Calculated properties

Mg4RuIrSi2 in P-6m2, no. 187 was studied in r²SCAN, where its calculated band gap equals 0.0 eV. Zr4AgZn in P4/mmm, no. 123 was studied in BEEF-vdW, where its calculated band gap equals 0.0 eV. B4P2AsSb in P3m1, no. 156 was studied in r2SCANh, where its calculated band gap equals 0.8 eV. BaPd2Si in P63/mmc was studied in TM, where its calculated band gap equals 0.0 eV. Ca2PtGa in R3m, no. 160 was studied in r2SCAN+rVV10, where its calculated band gap equals 0.0 eV. KMnInF6 in P-31c, no. 163 was studied in HSE06, where its calculated band gap equals 4.3 eV. SrCaPb in Pnma, no. 62 (applied [010]–[001] shear of +2.4%) was studied in mBJ, where its calculated band gap equals 0.7 eV. Pt10InPb in Pmmm, no. 47 was studied in HSE06, where its calculated band gap equals 0.0 eV. Within HSE06, MgGa2SiN4 in I-42m is found to have a calculated band gap of 4.2 eV. Within HSE06, NaMg2NpO6 in R3 is found to have a calculated band gap of 3.1 eV. Rb3FeSe4 in C2, no. 5 was studied in HSE06, where its calculated band gap equals 1.8 eV. Within r²SCAN, W3Ni in Pm-3n, no. 223 (keeping the Cr3Ni lattice) is found to have a calculated band gap of 0.0 eV.